formula	symmetry	theory	result
Al₂NbO₅	P2₁/c	r²SCAN	unit cell volume (32 atoms) 304.3 Å³; volume per atom 9.510 Å³
GeCSn₆	Cmm2	GGA-PBEsol	cell volume (Z = 2) 466.8 Å³
ScCdSi	P6̄m2	PET-OMat-S (machine-learned potential)	unit-cell volume (Z = 2) 116.1 Å³
LuY₄Co₄Al₃	Cmcm	r²SCAN	cell volume V (Z = 4) 951.4 Å³
HfZrMoIr	F-43m	HSE	cell volume (16 atoms) 280.8 Å³
cubic Laves phase LaRh₂	-	revTPSS	unit cell volume (Z = 8) 438.2 Å³
K₅LiO₂I₂	Pbam	GGA-PBE	volume of the unit cell 563.4 Å³; number of atoms in the cell 20; volume per atom 28.17 Å³
ErSiS	P3m1	r²SCAN	unit cell volume 486.5 Å³; number of formula units Z 8
Y₄Ir₂AgAuC₂	I4/mmm	HSE	cell volume V (Z = 2) 385.0 Å³
ReB3	R-3m	r²SCAN	volume of the unit cell (hexagonal axes) 218.4 Å³; number of formula units Z 6
Zn₄TeSeS₂	Cm	MS2	cell volume V 356.8 Å³; number of atoms in the cell 16
monoclinic Pb3(PO4)2	C2/c	r2SCAN+rVV10	unit cell volume (Z = 4) 712.9 Å³